Calculated properties

## Rb2LiVF6 (space group Fm-3m)
HSE06 hybrid DFT results
calculated least direct gap: 3.68 eV

## tetragonal FrLiCdTe₂ (space group I4̄m2)
r²SCAN shifted to the HSE06 gap with spin–orbit coupling results
calculated onset above band gap: 0.07 eV
onset of direct absorption at 10 per μm: 3.03 eV
direct absorption at 589 nm: 1.5 per μm
efficiency of an ideal solar cell 0.5 μm thick by direct absorption: 20.5 %

## Y2In3Ga3 (space group Pmmm)
r2SCAN meta-GGA results
interband ε2 (3 eV): 12
interband ε2 (5 eV): 7.0

## orthorhombic HoCuS₂ (space group Pnma), H in an interstitial position (Hᵢ), in the growth limit that most favours this defect
r²SCAN with HSE06 band edges results
formation energy with Fermi level in mid gap: 1.69 eV

## monoclinic Cd₃(AsO₄)₂ (space group P2₁/c), substitutional Li impurity at the Cd site (Li_Cd), lattice site 4e (0.36, 0.69, 0.63), growth environment where the defect forms most readily
r²SCAN with HSE06 band edges results
remark: further charges may be stable
formation energy with Fermi level at valence band top (charge +1): 2.01 eV
formation energy with Fermi level at valence band top (charge 0): 2.04 eV
formation energy with Fermi level at valence band top (charge -1): 3.20 eV

## orthorhombic EuAtCl (space group Pnma)
r²SCAN+rVV10 results
mean Bader charge (Eu): 1.52 e
mean Bader charge (At): -0.69 e
mean Bader charge (Cl): -0.83 e

## SbSCl9 (space group C2/m)
r²SCAN+rVV10 results
electron effective mass: 0.80 electron masses

## orthorhombic TbNi₅Ge₃ (space group Pnma)
r2SCAN meta-GGA results
plasma frequency: 2.68 eV
rms Fermi velocity: 2.94 ×10⁵ m/s
resistivity times mean free path: 21.3 ×10⁻¹⁶ Ω m²
lowest plasma frequency: 1.88 eV
highest plasma frequency: 3.64 eV
resistivity times mean free path along best axis: 12.1 ×10⁻¹⁶ Ω m²